Calculated properties

According to a search for the first decomposition (r2SCAN+rVV10), in part estimated by learned potentials, OsLa₆I₁₀ (P1̄) (remark: the crystal is unstable) has a ΔE for release of solid I of 2.10 eV per I atom.